Compound, Symmetry, Theory, Remark, Mixing energy relative to LiCl and LiI in the Fm-3m structure [meV atom⁻¹]
ordered LiI0.5Cl0.5, "P4/mmm, tetragonal", PET-OMAD-S (machine-learned potential), doubtful: the cell and its end members may not have kept one structure, 78.62